First-principles data

Crystal & Symmetry & System & Functional & Result \\
\hline
Li₂Ni₁₂P₇ (lithium nickel phosphide) & P6̄ & - & r2SCAN meta-GGA & energy above hull (E_hull) 0.0 meV/atom; E_coh per atom 4.55 eV atom⁻¹; total DOS at the Fermi energy 0.52 per eV per atom; bare linear specific-heat coefficient γ_b 26.0 mJ/(mol K²); ρ_calc 6.39 g/cc \\
intermetallic Zr₂TiPt & P4/mmm & same cell size and shape as Zr₂TiNi & PBEsol+DMFT & electronic specific heat coefficient 9.936 mJ/(mol K²) \\